Simulation summary

With SCAN+rVV10, we obtain for a 2D sheet of Bi₂Sb₂Ga₂Te₉ an ionization potential of 5.20 eV.